First-principles data

r²SCAN+rVV10 predicts that In<sub>2</sub>Ga<sub>2</sub>S<sub>3</sub>Se [Cm] has a cell volume V (16 atoms) of 395.5 Å³.
r²SCAN+D4 gives LiBiO<sub>3</sub> [R-3] a cell volume V (hexagonal axes, 30 atoms) of 366.3 Å³.
PET-OMat-S (machine-learned potential) gives Fe<sub>3</sub>ZnGe<sub>2</sub> [P6/mmm] a cell volume V (Z = 1) of 87.44 Å³ and a volume per atom of 14.57 Å³.
GGA-PBE predicts that LiScGe [P-62m] has a cell volume V of 158.0 Å³ and a number of atoms in the cell of 9.
GGA-PBE gives TaTi3 [Fm-3m] a cell volume V of 278.7 Å³ and a number of atoms in the cell of 16.
GGA-PBEsol predicts that LiAgCuS<sub>2</sub> [C2/m] has a cell volume V (10 atoms) of 183.4 Å³.
PET-OMat-S (machine-learned potential) gives LaCe<sub>2</sub>In<sub>2</sub> [Imm2] a cell volume V (10 atoms) of 304.5 Å³ and a volume per atom of 30.45 Å³.
r2SCAN meta-GGA predicts that V<sub>4</sub>Si<sub>2</sub>C [Pbam] has a cell volume V (14 atoms) of 170.9 Å³.